With HLE17, we obtain for K$_{2}$BaTa$_{2}$O$_{7}$ (I4/mmm) an electron band mass of 0.51 m0.